Calculated properties

r²SCAN+rVV10 with HSE06 band edges gives a ScSb(100) (Fm-3m)/CaO(100) (Fm-3m) Schottky contact (remark: this method failed a lab check: a barrier's change between two metals on one substrate) an n-type barrier height of 2.00 eV and a p-type barrier height of 3.31 eV.
r²SCAN+rVV10 with HSE06 band edges predicts that a TiRe(111) (Pm-3m)/YOF(0001) (R-3m) Schottky contact (remark: this method failed a lab check: a barrier's change between two metals on one substrate) has an n-type barrier height of 2.70 eV and a p-type barrier height of 3.96 eV.
r²SCAN with HSE06 band edges gives Pd2As on GaN(10-10) (remark: this method failed its lab check) an n-type barrier height of 1.56 eV and a p-type barrier height of 1.60 eV.
r²SCAN+rVV10 with HSE06 band edges gives P63/mmc C(0001) on Fm-3m RbH(100) (remark: this method failed a lab check: a barrier's change between two metals on one substrate) an n-type barrier height of 3.38 eV and a p-type barrier height of 0.52 eV.
r²SCAN+rVV10 with HSE06 band edges predicts that a Mo3Al2C(110) (P4132)/AgCl(110) (Fm-3m) Schottky contact (remark: this method failed a lab check: a barrier's change between two metals on one substrate) has an n-type barrier height of 1.08 eV and a p-type barrier height of 1.28 eV.
r²SCAN+rVV10 with HSE06 band edges gives an YZn(100) (Pm-3m)/SrHfO3(101) (Pnma) Schottky contact (remark: this method failed a lab check: a barrier's change between two metals on one substrate) an n-type barrier height of 0.70 eV and a p-type barrier height of 5.05 eV.
r²SCAN+rVV10 with HSE06 band edges gives Fm-3m Pt(100) on I-4 InPS4(100) (remark: this method failed a lab check: a barrier's change between two metals on one substrate) an n-type barrier height of 2.00 eV and a p-type barrier height of 1.47 eV.
r²SCAN with HSE06 band edges gives InAs(100) contacted by NbRh (remark: this method failed its lab check) an n-type barrier height of -0.22 eV and a p-type barrier height of 0.47 eV.